DFT results

rhombohedral Ba3GeS2O3 in No. 160 | r2SCAN | direction-averaged optical dielectric constant: 3.886 | mean long-wavelength refractive index: 1.971 | ne − no: 0.141
cubic MgTiIrIn in No. 216 | PBEsol (remark: doubtful) | direction-averaged optical dielectric constant: 22.57 | mean long-wavelength refractive index: 4.750
tetragonal Rb2SeI4 in No. 139, cell parameters taken from K2SeI4 | AK13 | direction-averaged optical dielectric constant: 3.692 | mean long-wavelength refractive index: 1.921
triclinic ordered YSe0.25S1.75 in No. 1 | PBEsol | direction-averaged optical dielectric constant: 7.483 | mean long-wavelength refractive index: 2.735
Au2SbAsS4 in P1, -3% biaxial strain in the (010) plane, other dimensions held | PBEsol (remark: doubtful) | direction-averaged optical dielectric constant: 11.97 | mean long-wavelength refractive index: 3.459
monoclinic SiWO5 in No. 15 | r2SCAN+D3(BJ) | direction-averaged optical dielectric constant: 4.439 | mean long-wavelength refractive index: 2.107
rhombohedral GaAl3BP5 in No. 160, ε_biax = -2% in the (0001) plane | PBEsol (remark: doubtful) | direction-averaged optical dielectric constant: 9.400 | mean long-wavelength refractive index: 3.066
tetragonal Ba5Bi2OS in No. 123 | AK13 | direction-averaged optical dielectric constant: 6.926 | mean long-wavelength refractive index: 2.632
monoclinic KAgAcScSe4 in No. 10 | PBEsol (remark: doubtful) | direction-averaged optical dielectric constant: 8.086 | mean long-wavelength refractive index: 2.844
rhombohedral Ba2AgAs in No. 166 | PBEsol (remark: doubtful) | direction-averaged optical dielectric constant: 11.76 | average lattice thermal conductivity at 300 K: 0.952 W m-1 K-1 | 300 K lattice thermal conductivity (LTC) transverse to the c axis: 1.024 W m-1 K-1 | lattice contribution to the c-axis thermal conductivity at 300 K: 0.807 W m-1 K-1 | mean κ_lat of the monoisotopic crystal at T = 300 K: 0.953 W m-1 K-1 | mean long-wavelength refractive index: 3.429
orthorhombic MgZrTiO5 in No. 36 | PBEsol | direction-averaged optical dielectric constant: 4.503 | mean long-wavelength refractive index: 2.122
trigonal Mg2HgZnS4 in No. 156, at a pressure of 1 GPa | PBEsol (remark: doubtful) | direction-averaged optical dielectric constant: 5.704 | mean long-wavelength refractive index: 2.388
RbKSb2F8 in C2 | r2SCAN+D3(BJ) | direction-averaged optical dielectric constant: 2.286 | mean long-wavelength refractive index: 1.512
GaP in P42/mnm | r2SCAN+D3(BJ) | direction-averaged optical dielectric constant: 8.824 | mean long-wavelength refractive index: 2.970 [observed: GaP (F-43m): electronic permittivity = 9.1 (optical dielectric constant); GaP (sphalerite, F-43m): refractive index = 3.37]